{"formula": "Sr₂AlMoO₆", "sg": "I4/mmm, #139", "xc": "r2SCAN+U", "B/G": 1.92, "P-wave velocity VP [km s⁻¹]": 7.45, "transverse wave speed cT [km s⁻¹]": 4.13, "average acoustic velocity [km s⁻¹]": 4.60, "Debye temperature TD [K]": 605, "κL,min [W m⁻¹ K⁻¹]": 1.7}